DFT results

* wolframite InTaO<sub>4</sub> in P2/c, temperature: 300: PET-OMAD, anharmonic (SCPH), on a structure that the potential relaxed and DFT didn't minimum static SCPH frequency in the supercell at 300 K with a machine-learning interatomic potential 61 cm-1, lowest cell-doubling ω<sub>static</sub> (SCPH, 300 K, MLIP) 63 cm-1, anharmonicity score σ^A with quantum zero-point fluctuations at 300 K from SCPH using an MLIP 0.21, vibrational contribution to the free energy at 300 K by SCPH with a machine-learned force field (MLFF) 38.1 meV per atom, dynamical stabilization temperature (SCPH, machine-learned potential) 0.0 K, anharmonicity measure σ^A at 300 K without zero-point motion (SCPH, machine-learned potential) 0.19
* a-Te<sub>38</sub>Se<sub>32</sub>Ge<sub>30</sub>: r2SCAN+rVV10 (remark: a learned potential made the glass; this method failed its lab check; its conductivities tend to be low) thermal conductivity at 600 K from Allen-Feldman theory 0.133 W/(m·K)
* tetragonal Hf<sub>3</sub>Te<sub>2</sub> in I4/mmm: PBEsol + spin-orbit coupling plasma frequency 3.0 eV, v<sub>F</sub>,rms 0.44 ×10⁶ m/s, density of states at the Fermi level for both spins 0.42 per eV per atom, λ<sub>e</sub>-ph 0.38, electron–phonon transport coupling constant λ<sub>tr</sub> 0.49, phonon energy at which the cumulative transport electron-phonon coupling reaches half its total 6.4 meV
* triclinic Li<sub>2</sub>Cu<sub>5</sub>Si<sub>4</sub>O<sub>14</sub> in P-1: r²SCAN average electron effective mass 25.00 m_0
* cubic YPtSb(100) surface in F-43m: r2SCAN+rVV10 (remark: may be polar) E<sub>surf</sub> 1.49 J/m2
* monoclinic FeSi<sub>3</sub> in P2<sub>1</sub>/m: r²SCAN ε<sub>1</sub> at 633 nm 16, absorptive part ε<sub>2</sub> of the complex permittivity for 633 nm light 20
* Ca2RhPt3Sn4 in P-4m2: r²SCAN lightness (L*) 82, CIELAB a* 0.00, b* 16, chroma (C*<sub>ab</sub>) 16
* Sr4BiNTe in Cmcm: r2SCAN+rVV10 shifted to the HSE06 gap computed absorption onset relative to the band gap 0.55 eV, optical absorption edge at 10 μm⁻¹ (direct transitions only) 2.48 eV, coefficient of direct absorption for 589 nm light 5.3 per μm, photovoltaic efficiency limit of a 0.5 μm film from direct optical transitions 20.5 %